Simulation summary

We ran r2SCAN on CLu<sub>2</sub>N<sub>2</sub>O<sub>4</sub>Si (No. 62) and found that its net spin moment is 0.00 μB per atom.

We ran PBEsol on CaHgSb (No. 189) and found that its electronic density of states near the Fermi level (within about 0.2 eV) is 0.346 states/eV per atom.